ordered Ga₀.₈₇₅Al₀.₁₂₅As (F4̄3m), arsenic-on-aluminum antisite defect (As_Al) by r2SCAN with HSE06 band edges (remark: further charges may be stable) -> number of unpaired spins in charge state +2 0.00, number of unpaired spins in charge state +1 1, number of unpaired spins in charge state 0 0.00
Th₄BS₃ (Cmmm) by r2SCAN, with independent particles -> thin-film extinction coefficient (k) at λ = 365 nm 1.41, n (film, λ = 365 nm) 2.01
ordered SrTe₀.₂₅S₀.₇₅ (R3̄m), T = 600 K by r2SCAN+rVV10 -> lattice thermal conductivity along the a axis within a single 100 nm grain 1.9 W/(m K), intragrain lattice thermal conductivity along b for a grain size of 100 nm 1.9 W/(m K), intragranular κ_lat along the c axis (grain size 100 nm) 1.6 W/(m K)
pyrochlore Er₂V₂O₇ by r2SCAN+U -> VBM offset between the two spin channels 1.25 eV, spin splitting between the conduction band edges 1.00 eV
Bi₂O₂Se (C2/c), lead substituting for bismuth (Pb_Bi) by r2SCAN+rVV10 with HSE06 band edges -> (−/+) defect level above the top of the valence band 0.76 eV, (−/+) defect level below the bottom of the conduction band 0.85 eV
FeCo₅Al₄ (P4/mmm) by DFT (r2SCAN) -> ε″ (interband, 3 eV) 13, ε″ (interband, 5 eV) 8.6
ordered Hg₀.₂Zn₀.₈Te (R3m) by DFT (LDA) -> CBM effective mass 0.06 m₀
cubic NbRh₃(100)/cubic Ge(100) junction by r2SCAN+rVV10 -> minimum interfacial distance 2.47 angstrom, interface dipole potential step ΔV 0.140 eV
ordered Hf₀.₅Zr₀.₅O₂ (Cmmm) by DFT (r2SCAN) -> O rms vibrational amplitude per axis at 0 K 5.5 pm, O rms vibrational amplitude per axis at 300 K 7.6 pm, Zr rms vibrational amplitude per axis at 0 K 3.3 pm, Zr rms vibrational amplitude per axis at 300 K 6.4 pm, Hf rms vibrational amplitude per axis at 0 K 2.8 pm, Hf rms vibrational amplitude per axis at 300 K 6.1 pm
LiNbPtHg (F4̄3m) by DFT (LDA) -> lowest optical-branch frequency at the BZ center (negative for an imaginary mode) 152.7 cm^-1
I (P2/c), +2% equibiaxial strain in (001) by DFT (LDA) -> computed bandgap energy 0.6 eV [expt.: unstrained I2 (orthorhombic): band gap 1.3 eV (approximate value)]
LaRhPdIn₂ (P4/nmm), (100)-oriented surface, t_film = 9.1 Å by r2SCAN+rVV10 -> specific surface energy 1.1 J m⁻²